Crystal & Space group & System & observed & Theory & Remark & Result \\
\hline
HfSeH$_{2}$ & R3m & - & - & PBEsol0 & - & calculated direct band gap 1.826 eV \\
CsNa$_{2}$Bi & P$\bar{3}$m1 & (0001)-oriented surface, 11.4-Å-thick slab & - & r2SCAN+SOC & doubtful: the gap is so narrow that the bands may be crossed or inverted & calculated direct band gap 0.077 eV \\
C$_{14}$H$_{4}$S$_{12}$ & P2$_{1}$ & [100] axis strained uniaxially by -1.6% & - & HSE06+D3 & - & calculated direct band gap 2.187 eV \\
C6H8O4 & P1 & at 4 GPa & - & HSE06+D3(BJ) & - & calculated direct band gap 4.862 eV \\
wurtzite ZnO & - & under biaxial strain of -2% in the (10$\bar{1}$0) plane & unstrained ZnO (P63mc): band gap 3.44 eV (0 K) & PBEsol+U & - & calculated direct band gap 1.970 eV \\
KTl2TaO4 & Cm & -0.5% biaxial strain in the (001) plane & - & HSE06 & - & calculated direct band gap 4.093 eV \\
Be2SSe & P-4m2 & +1.6% uniaxial strain along [110], other dimensions held & - & r2SCAN & - & calculated direct band gap 3.189 eV \\
GaAl$_{2}$As$_{3}$ & Pmn2$_{1}$ & - & - & B1WC & - & calculated direct band gap 2.127 eV \\
NiAs-type BaO & P6$_{3}$/mmc & - & BaO (NaCl type, Fm-3m): smallest direct gap 3.98 eV (single crystal, 2 K, direct gap at X point) & HSE06 & - & calculated direct band gap 3.868 eV; median optical transition energy 9.540 eV \\
ordered Ge$_{0.5}$Si$_{0.5}$O$_{2}$ & P$\bar{4}$2$_{1}$m & (001)-oriented surface, 11.2-Å-thick slab & - & PBEsol & - & calculated direct band gap 1.020 eV \\
Rb$_{2}$ZnO$_{2}$ & I4/mmm & - & - & HSE06 & - & calculated direct band gap 3.358 eV \\
YNaO$_{2}$ & P6$_{3}$/mmc & - & - & PBE0 & - & calculated direct band gap 4.029 eV \\